hexagonal Co2TiSi (space group P63/mmc, #194)
functional: r²SCAN
cell volume: 99.04 Å³
number of formula units Z: 2

orthorhombic LiAlTaP3 (space group Ama2, #40)
functional: MACE-MPA-0 (machine-learned potential)
cell volume V: 485.5 Å³
number of formula units Z: 4

tetragonal CaRuSi (space group P4/nmm, #129)
functional: r²SCAN
volume of the conventional unit cell (6 atoms): 120.1 Å³
volume per atom: 20.01 Å³

trigonal CsK2Na3Mo6O12 (space group P-3m1, #164)
functional: r2SCAN+U
unit-cell volume (24 atoms): 316.3 Å³

Ga2AlAs3 (space group Imm2)
functional: LDA
unit cell volume: 267.0 Å³
number of atoms in the cell: 12

tetragonal Ti2WIn (space group P4/mmm, #123)
functional: PET-OMat-S (machine-learned potential)
unit cell volume (Z = 1): 70.92 Å³
volume per atom: 17.73 Å³

orthorhombic ZnBe4O5 (space group Imm2, #44)
functional: r²SCAN
unit cell volume: 153.4 Å³
number of atoms in the cell: 20

InGa5Se5S (space group Cm)
functional: PET-OMAD-S+D3(BJ) (machine-learned potential)
unit cell volume (Z = 2): 554.6 Å³